First-principles data

When La5Ge2As (I4/mcm) is calculated with r²SCAN, the volume dependence of the magnetic moment, ∂ln m/∂ln V is 2.40 and the inverse volume compressibility is 44.1 GPa. When BaMo6Se8 (R-3) is calculated with r²SCAN, the colour parameter L* is 69, the CIELAB red-green coordinate a* is -4, the CIE b* is -1 and the chroma in the CIE L*a*b* colour space is 5. When ordered Hg0.5Cd0.5Se (Pmn21) (at 300 K) is calculated with r2SCAN+rVV10, the frequency at 50% cumulative lattice thermal conductivity is 34 cm-1 and the frequency at 90% cumulative lattice thermal conductivity is 89 cm-1. When Sr2FeAlO6 (P4/mmm) is calculated with r2SCAN+U, the inverse volume compressibility is 159 GPa. We ran r²SCAN on Ag8Zn2Sn (P2/m) and found that its Ag 4d electron count per atom (filled states) is 9.9, its occupied Ag 4d band centre relative to E_F is -4.92 eV, its Zn 3d electron count per atom (filled states) is 10, its occupied Zn 3d band centre relative to E_F is -7.61 eV, its Sn 5s electron count per atom (filled states) is 1.7 and its occupied Sn 5s band centre relative to E_F is -7.36 eV. We ran r²SCAN on CaMgO2 (P21/c) and found that its calculated E_g is 3.96 eV. When Ag_In in Ca2Zn2In (P4/mbm) (1 in 6) is calculated with LDA (remark: doubtful: it includes the strain energy of another functional's geometry), the substitution energy is 0.68 eV. We ran r²SCAN on ordered CaGe0.5Si0.5N2 (I-4) and found that its powder SHG coefficient is 6.34 pm/V, its max. d_SHG (all polarizations parallel) is 8.66 pm/V and its Miller's ratio is 0.106 pm/V. We ran r²SCAN on Y5Ru19P12 (P-62m) and found that its (ρλ)_max (worst transport axis) is 71.8 ×10⁻¹⁶ Ω m². We ran HSE06 on Li4YNp3Se8 (R-3m) and found that its calculated E_g is 1.42 eV. We ran HSE06 + SOC on Hg2ZnSe3 (Cc) and found that its undoped σ/τ along the least conducting axis at 300 K is 0.00011 ×10¹⁸ per Ω m s, its undoped σ/τ along the least conducting axis at 600 K is 0.033 ×10¹⁸ per Ω m s and its undoped σ/τ along the least conducting axis at 900 K is 0.26 ×10¹⁸ per Ω m s. When ZrSnS3 (P21/m) is calculated with r2SCAN+rVV10, the ΔH_f is -1.22 eV/atom. We ran r2SCAN+rVV10 on Hf(0001) [P63/mmc] on BiTaO4(010) [Pnna], lattice match 2 (remark: this method failed a lab check: work of separation) and found that its separation work is 2.07 J/m². When neutral P_Ni (next to 2 Ge and 2 P) in La2Ni4GeP3 (P4mm) (30-atom cell, from the pure elements) is calculated with PBEsol, the defect formation enthalpy ΔH_f is 1.78 eV. When CsV3O8 (P21/m) is calculated with DD-RSH-CAM with spin-orbit coupling, the offset of the lowest direct gap above the band gap calculated with DD-RSH-CAM is 0.15 eV. We ran r²SCAN on CaLaAgAu (F-43m) and found that its intensity reflection coefficient at 450 nm is 40 %, its intensity reflection coefficient at 550 nm is 52 %, its intensity reflection coefficient at 633 nm is 54 % and its intensity reflection coefficient at 650 nm is 52 %.